Calculated properties

| Compound | Space group | System | Theory | Remark | Formation energy (EF = Eg/2) [eV] |
|---|---|---|---|---|---|
| monoclinic Cd3Se2S | Cc | substitutional fluorine on the sulfur site, under the most favorable growth conditions for the defect | r2SCAN+rVV10 with HSE06 band edges | - | 0.60 |
| La2Zr2O7 | C2/m | interstitial La, in the growth that favours it most | r2SCAN with HSE06 band edges | further charges may be stable | -0.74 |
| Al4C2SeS | I-4 | interstitial H, in the growth that favours it most | r2SCAN with HSE06 band edges | - | 0.89 |
| orthorhombic Cu3SbSe3 | Pnma | antimony-on-selenium antisite defect, 4c position, (x, y, z) = (0.01, 0.25, 0.36), growth chemical potentials minimizing the defect's E_form | r2SCAN with HSE06 band edges | - | 0.81 |
| La2WO6 | Pmn21 | Yb on La's site, site 2a at 0 0.04 0, in the growth that favours it most | r2SCAN with HSE06 band edges | - | -0.04 |
| Sn(IO3)4 | P-1 | Cl on O's site, site 2i at 0.27 0.14 0.55, in equilibrium with the phases into which the crystal would decompose | r2SCAN+rVV10 with HSE06 band edges | - | 2.06 |
| wurtzstannite Cu2ZnSiSe4 | - | substitutional magnesium on the copper site, under the most favorable growth conditions for the defect | r2SCAN with HSE06 band edges | - | 0.98 |
| tetragonal BeCdSn2As4 | I-4 | substitutional lithium on the cadmium site, under the most favorable growth conditions for the defect | r2SCAN+rVV10 with HSE06 band edges | - | 0.28 |
| monoclinic SrCuSbOSe2 | P21/m | substitutional magnesium on the copper site, under the most favorable growth conditions for the defect | r2SCAN with HSE06 band edges | - | 1.67 |
| monoclinic SrGa2O4 | P21/c | substitutional nitrogen on the oxygen site, at (0.15, 0.24, 0.08), Wyckoff 4e, for the growth condition that minimizes the defect's E_f | r2SCAN with HSE06 band edges | - | 2.29 |
| monoclinic Ca2Bi2O5 | P21/c | missing bismuth atom, under the most favorable growth conditions for the defect | r2SCAN with HSE06 band edges | By its imaginary polar vibration the perfect crystal would distort at 0 K, and these numbers are for the undistorted form | 0.55 |